H₂OSe (Pca2₁)
functional: rev-vdW-DF2
unit cell volume: 195.8 Å³
number of formula units Z: 4
volume per atom: 12.24 Å³

Cd₂Mg₂S₃Te (R3m)
functional: vdW-DF-C09
unit cell volume (hexagonal axes): 628.4 Å³
number of formula units Z: 3
volume per atom: 26.18 Å³